Computed values

1. AlAg4 (space group C2/m, monoclinic): PET-MAD-S 1.6 (machine-learned potential) volume of the conventional unit cell (10 atoms) 169.1 Å³
2. CsCl-type GaRh: r²SCAN conventional cell volume (Z = 1) 27.11 Å³
3. Pd4PtCu5 (space group P4/mmm): r²SCAN unit cell volume (10 atoms) 132.6 Å³, volume per atom 13.26 Å³
4. Mn4LuB3O10 (space group Cm, monoclinic): PBE+U conventional cell volume 399.6 Å³, number of formula units Z 2
5. Zn5(ClO4)(NO3)9 (space group P1): r2SCAN+rVV10 conventional cell volume (Z = 1) 508.8 Å³
6. Al4Ru2Ti3Sc3 (space group I4/mmm, tetragonal): HSE06 volume of the conventional unit cell 397.9 Å³, number of formula units Z 2, volume per atom 16.58 Å³
7. Nd2NCl2F (space group Ibam, orthorhombic): r²SCAN volume of the conventional unit cell 463.2 Å³, number of formula units Z 4, volume per atom 19.30 Å³
8. VTaTiC2 (space group R3m, rhombohedral): PBEsol cell volume V (hexagonal axes) 170.1 Å³, number of formula units Z 3, volume per atom 11.34 Å³